potassium lead iridium hydride KPbIrH6 (P3m1, #156) by r²SCAN -> conventional cell volume (9 atoms) 119.0 Å³
ordered Sc0.6In0.4N (I4/mmm, #139) by GGA-PBEsol -> volume of the conventional unit cell (20 atoms) 234.6 Å³, volume per atom 11.73 Å³
hcp Fe by DFT-LDA -> volume of the conventional unit cell 19.16 Å³, number of atoms in the cell 2
ordered In0.6Al0.4Sb (C2/m, #12) by r²SCAN -> volume of the unit cell (20 atoms) 526.6 Å³
AuAg2Sn (Ama2) by GGA-PBEsol -> unit cell volume 292.2 Å³, number of formula units Z 4
thallium thorium tin telluride Tl2ThSn2Te5 (C2/m, #12) by r2SCAN+rVV10 -> unit cell volume 697.8 Å³, number of formula units Z 2
nickel tin antimonide Ni8Sn2Sb (Immm, #71) by GGA-PBEsol -> conventional cell volume 291.2 Å³, number of formula units Z 2
scandium bismuth telluride Sc4Bi3Te (Pmm2, #25) by r2SCAN+rVV10 -> unit cell volume (8 atoms) 214.6 Å³